Simulation summary

GGA-PBEsol run on InMg2Rh3 [P-3m1] finished: ρ = 8.614 g/cm3, mean distance to the closest neighbouring atom = 2.676 angstrom, lattice parameter a = 4.415 angstrom, length of lattice vector c = 5.391 angstrom, average distance d_avg from In to the 8 nearest atoms = 2.701 angstrom, average distance d_avg from Mg to the 8 nearest atoms = 2.701 angstrom
r2SCAN+U run on La2MgO4 [Pbam], no spin finished: ρ = 5.96 g/cm3
r²SCAN run on Li3CsTe2 [C2/m] finished: ρ = 3.70 g/cm3, energy above the convex hull of competing phases = 17 meV/atom, cohesion energy = 2.87 eV/atom
r²SCAN run on Pd3Te [I-4] finished: ρ = 10.66 g/cm3, energy above the convex hull of competing phases = 35 meV/atom, cohesion energy = 3.88 eV/atom, density of states at the Fermi level = 0.35 per eV per atom
r²SCAN run on LiLa5Si4ON10 [P1] finished: ρ = 5.60 g/cm3, energy above the convex hull of competing phases = -18 meV/atom, cohesion energy = 6.02 eV/atom
r²SCAN run on Ru19Sc5P12 [P-62m] finished: ρ = 8.13 g/cm3, energy above the convex hull of competing phases = -3 meV/atom, cohesion energy = 5.89 eV/atom, density of states at the Fermi level = 0.42 per eV per atom
r²SCAN run on Sr(BF4)3 [P63/m] finished: ρ = 2.62 g/cm3
r²SCAN run on InSr2N [Cmcm] finished: ρ = 4.83 g/cm3, energy above the convex hull of competing phases = 18 meV/atom, cohesion energy = 3.34 eV/atom, density of states at the Fermi level = 0.36 per eV per atom
GGA-PBEsol run on W3SiO8 [C222] finished: ρ = 9.257 g/cm3, mean distance to the closest neighbouring atom = 1.849 angstrom, lattice parameter a = 5.498 angstrom, unit-cell edge length b = 8.305 angstrom, length of lattice vector c = 5.560 angstrom, average distance d_avg from W to the 6 nearest atoms = 2.024 angstrom
r2SCAN+rVV10 run on AlGeTe [R-3m] finished: ρ = 4.49 g/cm3, energy above the convex hull of competing phases = -35 meV/atom, cohesion energy = 3.77 eV/atom
r²SCAN run on Mg2MnWN4 [P21] finished: ρ = 5.54 g/cm3, energy above the convex hull of competing phases = 49 meV/atom, cohesion energy = 5.14 eV/atom
r2SCAN+rVV10 run on a-Ge18Te52S30 (at.%) (remark: a learned potential made the glass; the alloy has partly unmixed) finished: mass density = 4.59 g/cm3
r2SCAN+rVV10 run on a-In12Sb40Te27Se21 (at.%) (remark: a learned potential made the glass) finished: mass density = 5.768 g/cm3, tensile modulus = 24.511 GPa, average number of nearest neighbors per atom = 2.927, average bond distance = 2.820 angstrom, E_form = -0.126 eV/atom
r2SCAN+U run on Pb3Mg2GeV2O12 [I41/acd] finished: ρ = 6.51 g/cm3, energy above the convex hull of competing phases = 15 meV/atom
r2SCAN+rVV10 run on a-TiO2–SiO2 (88 mol% TiO2, 12 mol% SiO2) (remark: a learned potential made the glass) finished: mass density = 3.72 g/cm3
r2SCAN+rVV10 run on In2SeS2 [I41md] finished: ρ = 4.10 g/cm3, energy above the convex hull of competing phases = 70 meV/atom, cohesion energy = 3.50 eV/atom